Calculated properties

compound & space group & system & measured & method & remark & result \\
\hline
Co2Pt & Pnma & - & - & r2SCAN & - & net magnetic moment μ 1.42 μB per atom \\
Li4SrP2 & R-3m & hole carriers & - & r2SCAN + spin-orbit coupling & - & S at carrier concentration 1e+18 cm⁻³ and T = 600 K 615 μV/K; S at carrier concentration 1e+19 cm⁻³ and T = 600 K 418 μV/K; S at carrier concentration 1e+20 cm⁻³ and T = 600 K 226 μV/K; S at carrier concentration 1e+21 cm⁻³ and T = 600 K 74 μV/K \\
MoCo2Ir & Cmcm & - & - & r2SCAN & - & Mo 4d partial density of states at the Fermi level per eV per Mo atom 0.35; Co 3d partial density of states at the Fermi level per eV per Co atom 0.49; Ir 5d partial density of states at the Fermi level per eV per Ir atom 0.36 \\
SrCd2As2 & P-3m1 & - & - & r2SCAN+rVV10 shifted to the HSE06 gap & - & computed offset of the absorption onset above the band gap 0.07 eV; direct optical absorption onset E_onset at 10 μm⁻¹ 2.06 eV; α_direct at λ = 589 nm 11 per μm; ideal PCE at 0.5 μm absorber thickness (direct transitions only) 28.3 % \\
Rb3Ce(AsO4)2 & P-3m1 & - & - & HSE06 & - & computed Eg 3.79 eV \\
Ba2Nb5O9 (001) [P4/mmm] on top of C (100) [Fd-3m] & - & - & - & r2SCAN+rVV10 with HSE06 band edges & this method failed a lab check: a barrier's change between two metals on one substrate & electron barrier height 4.25 eV; hole barrier height 1.06 eV \\
Ba2Ge & Pnma & Ga on Ge's site, in the growth that favours it most & - & r2SCAN with HSE06 band edges & - & formation energy at the VBM for charge state +1 0.41 eV; formation energy at the VBM for charge state 0 0.28 eV; formation energy at the VBM for charge state -1 0.59 eV \\
AgSn3Te4 & I4/mmm & - & - & r2SCAN+rVV10 & - & Ag 4d partial density of states at the Fermi level per eV per Ag atom 0.18; Sn 5s partial density of states at the Fermi level per eV per Sn atom 0.18; Sn 5p partial density of states at the Fermi level per eV per Sn atom 0.15; Te 5s partial density of states at the Fermi level per eV per Te atom 0.016; Te 5p partial density of states at the Fermi level per eV per Te atom 0.47 \\
LaNdAl2O6 & Imm2 & - & - & HSE06 & 4f levels left out & computed Eg 5.17 eV \\
w-AlN & - & native N interstitial neighboring a native N interstitial & - & PBE0 & the host may rearrange around N_i–N_i(-4); N_i–N_i(-4) may not be converged & Eb (positive if bound) for N_i^-3 + N_i^-1 -> (N_i-N_i)^-4 -0.21 eV \\
Hf6MoAl & I4/mmm & - & - & r2SCAN & - & hafnium 5d occupation number per atom 3.0; band center ε_5d − EF of occupied Hf states -1.58 eV; molybdenum 4d occupation number per atom 5.5; band center ε_4d − EF of occupied Mo states -1.55 eV; aluminum 3p occupation number per atom 2.4; band center ε_3p − EF of occupied Al states -2.62 eV \\
ZrV2Te6 & C2/m & sheet, 2 layers & - & LDA & doubtful: the cells may differ in a second way, such as a distortion that only some of them made, so their differences needn't come from the stated change & net magnetic moment μ 0.26 μB per atom \\
BaO (100) [Fm-3m] on top of LaTaO4 (100) [P2_1/c] & - & - & - & r2SCAN+rVV10 with HSE06 band edges & - & valence band offset (BaO relative to LaTaO4) 1.59 eV; conduction band offset (BaO relative to LaTaO4) -0.18 eV \\
C6H4F8N2O6 & P-1 & biaxial ε∥ = +1.6%, (100) plane & - & G0W0+BSE & - & binding energy of the first direct exciton 5.377 eV; lowest dipole-allowed exciton energy 7.127 eV; index of refraction at 589 nm (excitons included) 1.454 \\
TaCu3 & Pm-3m & - & - & LAK & - & computed Eg 0.00 eV \\
ZnSnAs2 (100) [I-42d] on top of CdSnP2 (100) [I-42d], coincidence cell 2 & - & - & - & r2SCAN+rVV10 with dielectric-dependent hybrid r2SCAN band edges & not checked against measurements & valence band offset (ZnSnAs2 relative to CdSnP2) 0.47 eV; conduction band offset (ZnSnAs2 relative to CdSnP2) -0.20 eV \\
CsRbZrO3 & C2/c & - & - & HSE06 & - & computed Eg 4.94 eV \\
Na6(PO4)2·H2O & C2/c & - & - & r2SCAN & - & effective electron mass at 31° to the ab-plane normal 0.49 m_0; me* along b 0.50 m_0; electron effective mass me* at 31° from a 0.51 m_0 \\
C9H13ClNO2P & P-1 & - & - & r2SCAN+rVV10 & - & E_f -0.33 eV/atom \\
TeOCl2 & Pca2_1 & - & - & SevenNet-0+D3(BJ) (machine-learned potential) & without LO-TO splitting & highest Γ-point phonon frequency 668 cm⁻¹ \\
SiS2 & P2_1/c & B at the Si position, at the chemical potential limit most favorable to the defect & - & r2SCAN+rVV10 with HSE06 band edges & - & defect formation energy E^f for a mid-gap Fermi level 0.60 eV \\
CuIr2O6 & P321 & - & - & r2SCAN & - & shear modulus G 107 GPa; Young modulus 280 GPa; Poisson's ratio ν 0.31; calculated density 9.95 g/cc; hydrostatic bulk modulus 246 GPa; universal anisotropy index (5G_V/GR + KV/KR − 6) 0.77 \\
Y2NiIrGa4 & Amm2 & - & - & r2SCAN & - & E_f -0.77 eV/atom \\
IrTe2Cl & R3m & - & - & r2SCAN+rVV10 & - & energy above hull (E_hull) 150 meV atom⁻¹; E_coh per atom 3.89 eV/atom; calculated density 7.19 g/cc; formation energy with SOC -0.390 eV/atom \\
Gd3Co11B4 & P6/mmm & - & - & r2SCAN & - & relative change in magnetic moment per unit volumetric strain, (dM/M)/(dV/V) 0.44; hydrostatic bulk modulus 178 GPa \\
Cd3(BO3)2 & Pnnm & holes & - & r2SCAN + spin-orbit coupling & - & S at carrier concentration 1e+18 cm⁻³ and T = 600 K 666 μV/K; S at carrier concentration 1e+19 cm⁻³ and T = 600 K 468 μV/K; S at carrier concentration 1e+20 cm⁻³ and T = 600 K 275 μV/K; S at carrier concentration 1e+21 cm⁻³ and T = 600 K 118 μV/K \\
BaAtF & P4/nmm & - & - & r2SCAN+rVV10 & - & electron effective mass m* 0.47 m_0 \\
Sc3Mg2Al & P-3m1 & - & - & r2SCAN & - & reflectivity at 450 nm 52 %; reflectivity at 550 nm 58 %; reflectivity at 633 nm 58 %; reflectivity at 650 nm 58 % \\
Cd2Hg2ZnSTe4 & Cm & - & - & Stillinger-Weber (force field) & - & B0 49 GPa \\
CaAgSn2Te4 & P2/m & - & - & r2SCAN+rVV10 & - & average imaginary part of the interband relative permittivity (800–2500 nm) 10 \\
CuGaSe2 & P3m1 & - & CuGaSe2 (chalcopyrite, I-42d): density = 5.57 g/cm³ (298 K), bulk modulus = 71 GPa & r2SCAN & - & shear modulus G 25.0 GPa; Young modulus 66.5 GPa; Poisson's ratio ν 0.33; calculated density 5.47 g/cc; hydrostatic bulk modulus 63.9 GPa; universal anisotropy index (5G_V/GR + KV/KR − 6) 0.53 \\
V8Ge2C3N3 & P-3m1 & - & - & r2SCAN & - & V 3d partial density of states at the Fermi level per eV per V atom 0.86; Ge 4s partial density of states at the Fermi level per eV per Ge atom 0.046; Ge 4p partial density of states at the Fermi level per eV per Ge atom 0.19; C 2p partial density of states at the Fermi level per eV per C atom 0.074; N 2p partial density of states at the Fermi level per eV per N atom 0.14 \\